* V₂GaO₄ in I4₁/amd, No. 141: r²SCAN+U maximal altermagnetic spin-splitting energy 0.31 eV, mean altermagnetic band splitting 0.068 eV